Compound & Space group & Case & Theory & Remark & Defect formation energy [eV] \\
\hline
Cu3 Nb2 O8 & No. 2 & neutral O vacancy defect (VO), O-rich conditions & r²SCAN & - & 2.75 \\
Br2 Sr2 Te1 & No. 166 & neutral H interstitial ($\mathrm{H_{i}}$), 35-atom supercell, elemental reference states & BLYP+D3 & doubtful: it includes the strain energy of another functional's geometry & 1.68 \\
B2 Rh3 Y1 & No. 191 & neutral Y vacancy defect (VY), Y-rich conditions & r²SCAN & - & 3.78 \\
MnZnCr4S8 & F-43m & neutral Zn-on-Cr antisite, 28-atom cell, from the pure elements & PET-OMat-S (machine-learned potential) & - & 0.87 \\
WNiPd & Pmmn & neutral Ni vacancy, Ni-rich & r²SCAN & - & 2.20 \\
Bi1 Pd5 Se1 & No. 123 & neutral Pd-on-Bi antisite defect (PdBi), 28-atom supercell, elemental reference states & r²SCAN & - & 0.87 \\
ordered In$_{0.5}$Ga$_{0.375}$Al$_{0.125}$Se & No. 111 & neutral Ga vacancy defect (VGa) (site 3 of 3), 32-atom supercell, elemental reference states & LDA & doubtful: it includes the strain energy of another functional's geometry & 3.38 \\
Ge6 Ti2 V1 & No. 21 & neutral Ti vacancy defect ($\mathrm{Va_{Ti}}$), 36-atom supercell, elemental reference states & HSE & doubtful: it includes the strain energy of another functional's geometry & 3.38 \\
YCo9Si4 & I4/mcm & neutral Co vacancy, site 4d at 0 0.5 0, Co-rich & r²SCAN & - & 0.75 \\
Fe6 Ga1 Mn1 & No. 187 & neutral He interstitial ($\mathrm{He_{i}}$), 24-atom supercell, elemental reference states & OFR2 & doubtful: it includes the strain energy of another functional's geometry & 4.72 \\
Ac1 N3 Np1 & No. 167 & neutral Ac vacancy defect (VAc), Ac-rich conditions & r²SCAN & - & 8.09 \\
Er1 P4 Sm2 Y1 & No. 10 & neutral Er vacancy defect (VEr), Er-rich conditions & r²SCAN & - & 7.66 \\